With r2SCAN+rVV10, we obtain for monoclinic SrPbSiS4 (space group #11) a cell volume (Z = 2) of 337.0 Å³.
With MACE-MPA-0 (machine-learned potential), we obtain for GeSnSSe (space group P4/mmm) a cell volume of 96.02 Å³ and a number of formula units Z of 1.
With PET-OMat-S (machine-learned potential), we obtain for monoclinic In3Al3P5Sb (space group #8) a cell volume of 598.3 Å³, a number of atoms in the cell of 24 and a volume per atom of 24.93 Å³.
Calculations on tetragonal YScN2 (space group #129) with r2SCAN yield a cell volume of 105.4 Å³ and a number of formula units Z of 2.
Calculations on cubic Rb2NaNF6 (space group #225) with SCAN+rVV10 yield a cell volume of 539.7 Å³ and a number of atoms in the cell of 40.
Calculations on orthorhombic Nb3HTe2 (space group #44) with r2SCAN+rVV10 yield a cell volume of 232.7 Å³ and a number of atoms in the cell of 12.
Calculations on rhombohedral KAgBi2S4 (space group #166) with r2SCAN yield a cell volume (hexagonal axes, 24 atoms) of 592.1 Å³.
With r2SCAN+rVV10, we obtain for tetragonal RbPb2Br5 (space group #140) a cell volume (Z = 4) of 1016 Å³.
Calculations on orthorhombic GaScAl2O6 (space group #44) with r2SCAN yield a cell volume (Z = 2) of 186.5 Å³.
Calculations on rutile ruthenium dioxide with r2SCAN0 yield a cell volume of 62.16 Å³ and a number of formula units Z of 2.
Calculations on tetragonal Na2SbPN4 (space group #82) with LDA yield a cell volume (Z = 2) of 200.7 Å³.
Calculations on ZnIr2Te4 (space group Fd-3m) with PET-OMAD-S (machine-learned potential) yield a cell volume (56 atoms) of 1406 Å³.
Calculations on theta-Ni2Si (space group P63/mmc) with LDA yield a cell volume (6 atoms) of 62.28 Å³.
Calculations on cubic V6ZnAu (space group #200) with HSE06 (remark: doubtful) yield a cell volume (8 atoms) of 110.5 Å³.
With GFN1-xTB (tight binding), we obtain for hexagonal NbRu7 (space group #187) a cell volume of 116.1 Å³, a number of formula units Z of 1 and a volume per atom of 14.51 Å³.
Calculations on B8 aluminum phosphide with PBEsol yield a cell volume of 63.58 Å³, a number of atoms in the cell of 4 and a volume per atom of 15.90 Å³.